With HSE06, we obtain for B on Si's site next to interstitial Ni in diamond cubic Si [Fd-3m] a net spin moment (charge 0) of 1 μB and a net spin moment (charge -1) of 0 μB.

With HSE06, we obtain for a vacant Al site in theta-alumina a net spin moment (charge -1) of 2 μB and a net spin moment (charge -2) of 1 μB.

With HSE06, we obtain for a pair made of P on the N site and Li on the Ga site in wurtzite gallium nitride (remark: Li_Ga–P_N(+4) can rearrange into a lower defect; Li_Ga–P_N(+4) has rearranged away from the named sites; Li_Ga–P_N can rearrange into a lower defect) a net spin moment (charge +4) of 0 μB.

With HSE06, we obtain for a pair made of a vacant O site and a vacant O site in monoclinic hafnium oxide [#14] a net spin moment (charge +4) of 0 μB, a net spin moment (charge +3) of 1 μB, a net spin moment (charge +2) of 0 μB, a net spin moment (charge +1) of 1 μB, a net spin moment (charge 0) of 0 μB and a net spin moment (charge -1) of 1 μB.